Computed values

Crystal; Space group; System; Functional; Remark; Formation energy [eV/atom]
ErH₂Cl; #164; ISPIN = 1; r2SCAN+rVV10; -; -1.46
Na₂RaSiS₄; #121; -; r2SCAN+D3(BJ); -; -1.59
Ba₃CuTe₂O₉; #164; -; DFT-r2SCAN; -; -1.98
KCrH₂F₆; #15; -; r2SCAN+U; -; -2.51
SrMgSi; Pnma; -; DFT-r2SCAN; -; -0.47
K₂PdO₃; #12; -; DFT-PBEsol; -; -0.95
Ag₆Bi₂SC₄O₁₆; #203; -; MACE-MPA-0 (machine-learned potential); -; -1.03
LaMnPoO₆; #15; -; r2SCAN+U; -; -2.03
PbCdSn₂Se₄; #74; -; DFT-PBEsol; -; -0.46
Ca2Pt4Zn3; Cmce; -; DFT-r2SCAN; -; -0.82
CoWTe₄; #11; -; r2SCAN+rVV10; -; -0.11
CsCl-type LiMg; -; -; r2SCAN+rVV10; -; -0.05
BaPdIn₅; #123; -; DFT-r2SCAN; -; -0.43
BaLaCoO₄; #107; -; DFT-HSE06; doubtful: it relaxed to a cell whose proportions differ from the given one's by over 8%; -2.47
Nb₄GaB; #124; -; DFT-r2SCAN; -; -0.46
Ga3BP4; P-4m2; -; DFT-PBEsol; -; -0.26